First-principles data

According to r2SCAN, AgNiPd2 [No. 123] has a log moment slope with log volume of 0.50 and a hydrostatic bulk modulus of 156 GPa.

According to r2SCAN, CrFeNi6 [No. 123] has a log moment slope with log volume of 1.16 and a hydrostatic bulk modulus of 193 GPa.

According to r2SCAN, AlFe14Si [No. 123] has a log moment slope with log volume of 0.70 and a hydrostatic bulk modulus of 168 GPa.

At the r2SCAN level, Ca8NiN2 [C2/m] shows a log moment slope with log volume of -1.75 and a hydrostatic bulk modulus of 33.4 GPa.